{"formula": "CaPbLaF7", "sg": "Imm2", "xc": "PET-MAD, quasi-harmonic to first order, at constant pressure (on a structure that the potential relaxed and DFT didn't)", "heat capacity at constant pressure at 300 K by a learned potential [J/(mol K)]": 242}
{"formula": "Y2Au2Bi", "sg": "P42/mnm", "xc": "a learned potential, quasi-harmonic to first order, at constant pressure, on a structure that the potential relaxed and DFT didn't", "heat capacity at constant pressure at 300 K by a learned potential [J/(mol K)]": 125.5}